Si-wadeite (K2O9Si4) by DFT-r2SCAN → largest phonon frequency in the Brillouin zone 1205 cm-1, mean phonon frequency 491 cm-1, Debye temperature from the mean phonon frequency 942 K, maximum phonon gap 149 cm-1, zero-point vibrational energy 91.3 meV per atom, specific heat capacity at constant volume c_V (T = 298 K) 0.723 J/(g K)
rhombohedral C2Ta3 in R-3c, No. 167 by DFT-r2SCAN → unscreened plasma energy of the conduction electrons 3.95 eV, lowest unscreened intraband plasma energy over electric-field directions 3.38 eV, lowest plasmon energy ħω_pl 23.38 eV, solar energy absorption of an opaque layer 46 %, VLT (10 nm film) 19 %, hyperbolic window width 0.00 eV
hexagonal HfSn2(0001) in P6222, No. 180, terminated by HfSn2 over HfSn2 by DFT-r2SCAN → surface energy 1.30 J/m2
rhombohedral NbPo2 in R3m, No. 160 by r2SCAN+rVV10 → interband contribution to ε_2 at 3 eV 15, interband contribution to ε_2 at 5 eV 11
hexagonal PdTbZn in P-62m, No. 189 by DFT-r2SCAN → C_abs/V of a small sphere in water (400–700 nm) 22 μm²/μm³, C_abs/V of a small sphere in water (700–1350 nm) 5.4 μm²/μm³
tetragonal Au3Mg in I4/mmm, No. 139 by DFT-r2SCAN → 450 nm reflectance 56 %, 550 nm reflectance 67 %, 633 nm reflectance 78 %, 650 nm reflectance 79 %
Ba4IrGa in C2/c by DFT-r2SCAN → atomic volume 39.7 Å³/atom
kesterite-type Cu2SiTe4Zn by MS0 → calculated bandgap energy 0.72 eV; vs expt.: Cu2SiTe4Zn (stannite, I-42m): band gap 1.47 eV (300 K, direct)
AlTi4N2S in P-6m2 by DFT-r2SCAN → N(E_F) 0.54 per eV per atom
triclinic C16H28CuN4O14 in P-1, No. 2 by r2SCAN+rVV10 → effective valence band density of states (300 K) 4e+20 cm⁻³, spacing between the uppermost valence band and the next one of like spin 0.55 eV, energy separation between the spin-up and spin-down valence-band maxima 0.22 eV
triclinic C32H30CoN2O10 in P-1, No. 2 by r2SCAN+rVV10 shifted to the HSE06 gap → long-wavelength refractive index 1.66, electronic part of the relative permittivity (ε_el) 2.74, optical constant n at 589 nm 1.68, long-wavelength Δn 0.147, refractive-index anisotropy at 589 nm 0.160, V_d 41
monoclinic Br2HgO2Ra2 in C2/m, No. 12 by r2SCAN+rVV10 → principal EFG component V_zz at the Br site -1.15 ×10²¹ V/m², η of the EFG at Br 0.73, magnitude of e²qQ/h at the Br site 8.61 MHz, highest ν_NQR(Br) 4.68 MHz
LaLuO3 on top of 4H-SiC by r2SCAN with hybrid band edges (remark: a learned potential made the glass) → valence-edge offset (barrier for holes) 2.04 eV
orthorhombic Al16Pt9Sr2 in Immm, No. 71 by DFT-r2SCAN → hyperbolic window width 0.00 eV, ⟨ε_2^inter⟩ (800–2500 nm) 37
tetragonal Ga5RhTi in P4/mmm, No. 123 by DFT-r2SCAN → interband contribution to ε_2 at 0.5 eV 28, interband contribution to ε_2 at 0.75 eV 29, interband contribution to ε_2 at 1 eV 21, interband contribution to ε_2 at 1.25 eV 20, interband contribution to ε_2 at 1.5 eV 18, interband contribution to ε_2 at 2 eV 20
monoclinic Bi3S3Se in P21/m, No. 11, n-type carriers by r2SCAN with spin–orbit coupling (remark: The undoped crystal's own electrons and holes change the coefficient by 10 μV/K or more up to 10²¹ per cm³ at 300 K, up to 10²¹ at 600 K and up to 10²¹ at 900 K, and the second set's often at heavier doping and lower temperature too. Those values, of which some even have their sign reversed, hang on the overlap, and on giving electrons and holes the same relaxation time. r2SCAN can close a real gap. HSE06 gives these bands no gap) → thermoelectric power (TEP) at 600 K with doping of 1e+18 per cubic centimetre -7 μV K⁻¹, thermoelectric power (TEP) at 600 K with doping of 1e+19 per cubic centimetre -7 μV K⁻¹, thermoelectric power (TEP) at 600 K with doping of 1e+20 per cubic centimetre -6 μV K⁻¹, thermoelectric power (TEP) at 600 K with doping of 1e+21 per cubic centimetre -1 μV K⁻¹
rhombohedral Al3Co3Cu in R3m, No. 160, uniaxial strain ∥ [0001]: +3% by DFT-PBEsol (remark: doubtful) → lattice parameter a 2.637 Å, c 43.56 Å, ρ_calc 6.103 g cm⁻³, mean nearest-neighbor separation 2.487 Å, shortest Co–neighbor distance in the first coordination shell 2.415 Å, maximum distance from Co to its first-shell neighbors 2.637 Å
Ca2Zn5Ge in Cmcm by DFT-r2SCAN → principal EFG component V_zz at the Ge site -4.57 ×10²¹ V/m², η of the EFG at Ge 0.35, magnitude of e²qQ/h at the Ge site 21.6 MHz, highest ν_NQR(Ge) 3.57 MHz
monoclinic HLaS2 in P21/m, No. 11 by DFT-r2SCAN → principal EFG component V_zz at the La site -2.30 ×10²¹ V/m², η of the EFG at La 0.05, magnitude of e²qQ/h at the La site 11.4 MHz, highest ν_NQR(La) 2.45 MHz, principal EFG component V_zz at the H site 2.23 ×10²¹ V/m², η of the EFG at H 0.01
junction between InAlSb (In fraction 0.1875) and InPSb (Sb fraction 0.5), coherently strained to (001)-oriented InAs0.4375Sb0.5625 by HSE06 with spin–orbit coupling → E_c(InP0.5Sb0.5) - E_c(In0.1875Al0.8125Sb) -0.969 eV, E_v(In0.1875Al0.8125Sb) - E_v(InP0.5Sb0.5) -0.003 eV, calculated band gap of In0.1875Al0.8125Sb 1.295 eV, calculated band gap of InP0.5Sb0.5 0.324 eV
monoclinic Ge2SnTe4 in C2/m, No. 12 by DFT-PBEsol → calculated bandgap energy 0.00 eV
film of Ir3Si4(100) (Pnma) on V3B4(001) (Immm), lattice match 2 by r2SCAN+rVV10 → interfacial work of separation 4.73 J/m2, shortest interfacial contact distance 2.07 Å, contact potential difference Φ(Ir3Si4) − Φ(V3B4) 0.537 eV
Mn2PdAu in Pmmm by DFT-r2SCAN → magnitude of e²qQ/h at the Pd site 86.0 MHz, highest ν_NQR(Pd) 25.6 MHz
WSeS in P-3m1, F on Se's site by DD-RSH-CAM → transition level ε(+/0) measured from the VBM 0.49 eV, transition level ε(+/0) measured down from the CBM 0.92 eV